First-principles data

bismuth ruthenium technetium oxide (BiRuTcO6) (P-31c)
functional: HSE
Heyd–Scuseria–Ernzerhof (HSE06) energy gap E_g: 0.95 eV

CrTiO4 (Cmmm)
functional: HSE
Heyd–Scuseria–Ernzerhof (HSE06) energy gap E_g: 1.22 eV

Sr5Mn3As2F10 (Cm)
functional: HSE
Heyd–Scuseria–Ernzerhof (HSE06) energy gap E_g: 1.58 eV